Calculated properties

AgSbSe (space group Pnma) / r2SCAN+rVV10 / electron density of states mass 0.78 m_e / effective density of conduction states at 300 K 1.7e+19 per cm³ / distance to the next conduction band 0.00 eV / hole mass 0.28 m_e / hole density of states mass 0.40 m_e / effective density of valence states at 300 K 6.3e+18 per cm³
Ti$_7$In$_5$ (space group C2/m) / DFT-r2SCAN / formation energy -0.15 eV/atom
VMoN (space group P4/nmm) / DFT-r2SCAN / density 8.087 g/cm³ / mean distance to the nearest neighbour 2.061 Å / lattice constant a 2.902 Å / lattice constant c 7.843 Å / mean distance from the V site to its 5 nearest neighbours 2.071 Å
BaLaFeSbO6 (space group Cm) / SevenNet-0 (machine-learned potential) (remark: without LO-TO splitting) / highest zone-center phonon 662 cm-1